Task: estimate the PET-MAD-S 1.6+D3(BJ) (machine-learned potential) result for C6H2F4O2 in P2_1/c, #14.
Answer: cell volume 295.3 Å³ and number of formula units Z 2

Task: estimate the r²SCAN+rVV10 result for AgSbS2 in C2/c.
Answer: volume of the unit cell (16 atoms) 347.8 Å³ and volume per atom 21.74 Å³

Task: estimate the r²SCAN+rVV10 result for Ce2RbS6 in Immm, #71.
Answer: unit-cell volume 466.7 Å³, number of formula units Z 2 and volume per atom 25.93 Å³

Q: What does r²SCAN+rVV10 give for antiperovskite Pr3InN in Pm-3m?
A: The cell volume (Z = 1) is 129.7 Å³.